a-Ge₃₂S₆₈ (at.%) by r²SCAN+rVV10 (remark: a learned potential made the glass) -> mean Z*_Ge 2.45 e, mean Z*_S -1.15 e
a-La₀.₆Zr₀.₄O₁.₄₆N₀.₁₆ by r²SCAN+rVV10 (remark: a learned potential made the glass) -> mean Z*_La 4.16 e, mean Z*_N -3.24 e, mean Z*_O -2.68 e, mean Z*_Zr 4.82 e
a-Ge₉As₅Sb₅Se₈₁ (at.%) by r²SCAN+rVV10 (remark: a learned potential made the glass) -> mean Z*_As 1.64 e, mean Z*_Ge 2.45 e, mean Z*_Sb 2.62 e, mean Z*_Se -0.54 e
a-(SiO₂)₀.₆₆₇(B₂O₃)₀.₁₄₇(Na₂O)₀.₁₂(Al₂O₃)₀.₀₆₇ by r²SCAN+rVV10 (remark: a learned potential made the glass) -> mean Z*_Al 2.58 e, mean Z*_B 2.14 e, mean Z*_Na 1.10 e, mean Z*_O -1.58 e, mean Z*_Si 3.10 e
amorphous In41Sn36Al23 oxide by r²SCAN+rVV10 (remark: a learned potential made the glass) -> mean Z*_Al 2.89 e, mean Z*_In 3.30 e, mean Z*_O -2.06 e, mean Z*_Sn 3.99 e
amorphous Si62Al38 oxynitride with 62% N by r²SCAN+rVV10 (remark: a learned potential made the glass) -> mean Z*_Al 2.79 e, mean Z*_N -2.32 e, mean Z*_O -2.00 e, mean Z*_Si 3.19 e
a-(Ta₂O₅)₀.₃₃₃(TiO₂)₀.₄₆₇(PbO)₀.₂ by r²SCAN+rVV10 (remark: a learned potential made the glass) -> mean Z*_O -2.54 e, mean Z*_Pb 3.34 e, mean Z*_Ta 6.20 e, mean Z*_Ti 5.01 e
a-C₅₃B₂₈Si₁₉ (2.455 g/cc) by r²SCAN+rVV10 (remark: a learned potential made the glass) -> mean Z*_B 1.24 e, mean Z*_C -1.57 e, mean Z*_Si 2.53 e
amorphous As15S85 by r²SCAN+rVV10 (remark: a learned potential made the glass) -> mean Z*_As 1.49 e, mean Z*_S -0.27 e
a-Al₀.₅₃Y₀.₄₇O₀.₇₇N₀.₄₉ by r²SCAN+rVV10 (remark: a learned potential made the glass) -> mean Z*_Al 2.54 e, mean Z*_N -2.64 e, mean Z*_O -2.30 e, mean Z*_Y 3.62 e
a-(Ta₂O₅)₀.₃₅₁(BaO)₀.₂₅₇(TiO₂)₀.₂₃(GeO₂)₀.₁₆₂ by r²SCAN+rVV10 (remark: a learned potential made the glass) -> mean Z*_Ba 2.89 e, mean Z*_Ge 3.81 e, mean Z*_O -2.33 e, mean Z*_Ta 5.82 e, mean Z*_Ti 4.91 e